Cs<sub>2</sub>Ni<sub>3</sub>Se<sub>4</sub> (Fmmm, #69)
functional: DFT-PBE
cell volume V (36 atoms): 1026 Å³
volume per atom: 28.51 Å³

W<sub>5</sub>GeSi<sub>9</sub> (Fmm2, #42)
functional: PET-MAD-S 1.6 (machine-learned potential)
unit-cell volume: 810.3 Å³
number of formula units Z: 4

AgZn<sub>3</sub>InS<sub>5</sub> (P1, #1)
functional: r2SCAN+rVV10
unit cell volume: 423.2 Å³
number of atoms in the cell: 20
volume per atom: 21.16 Å³

Co<sub>4</sub>ZnIn<sub>3</sub> (P4/mmm, #123)
functional: PET-OMat-S (machine-learned potential)
conventional cell volume: 115.0 Å³
number of formula units Z: 1

Ga<sub>3</sub>Al<sub>2</sub>N<sub>2</sub>As<sub>3</sub> (R3m, #160)
functional: PET-OMAD-S (machine-learned potential)
cell volume (hexagonal axes, Z = 3): 528.6 Å³

RbLaO(CO<sub>3</sub>) (P-6m2, #187)
functional: DFT (r2SCAN)
cell volume (7 atoms): 114.0 Å³

CaNiSi3 (I4mm)
functional: PET-OMat-S (machine-learned potential)
cell volume V: 162.0 Å³
number of atoms in the cell: 10

rutile SnO2 (P42/mnm)
functional: DFT-PBEsol
unit-cell volume: 73.28 Å³
number of formula units Z: 2
volume per atom: 12.21 Å³

NaCl-type YS
functional: PET-OMAD-S (machine-learned potential)
unit-cell volume: 162.6 Å³
number of formula units Z: 4
volume per atom: 20.32 Å³

Rh<sub>3</sub>PS<sub>4</sub> (Cc, #9)
functional: DFT (r2SCAN)
unit cell volume: 502.4 Å³
number of formula units Z: 4
volume per atom: 15.70 Å³

Sr<sub>2</sub>MgPt<sub>4</sub>Ga<sub>3</sub> (P-4m2, #115)
functional: DFT (r2SCAN)
unit cell volume (10 atoms): 198.5 Å³
volume per atom: 19.85 Å³

SrCo<sub>2</sub>Al<sub>9</sub> (P6/mmm, #191)
functional: PET-OMat-S (machine-learned potential)
unit-cell volume: 212.2 Å³
number of atoms in the cell: 12